| Crystal | Symmetry | Functional | Single-crystal elastic constant C11 [GPa] | Single-crystal elastic constant C12 [GPa] | Single-crystal elastic constant C13 [GPa] | Single-crystal elastic constant C22 [GPa] | Single-crystal elastic constant C23 [GPa] | Single-crystal elastic constant C33 [GPa] |
|---|---|---|---|---|---|---|---|---|
| LaNb(PO$_4$)$_2$(SO$_4$) | Cc, No. 9 | DFT-r2SCAN | 105 | 34.0 | 59.6 | 90.5 | 54.7 | 70.3 |